Within PBE0, Ca7Mg4VO12 [P3m1] is found to have a volume of the conventional unit cell of 285.6 Å³ and a number of formula units Z of 1.
Within r2SCAN+rVV10, C3H5CuIN3S [P21/c] is found to have a volume of the conventional unit cell (Z = 4) of 733.6 Å³.
huntite-type yttrium gallium borate [R32] was studied in r2SCAN+rVV10, where its volume of the conventional unit cell (hexagonal axes, 60 atoms) equals 572.4 Å³ and its volume per atom equals 9.540 Å³.
C15 HfV2 [Fd-3m] was studied in WC, where its volume of the conventional unit cell equals 379.8 Å³ and its number of formula units Z equals 8.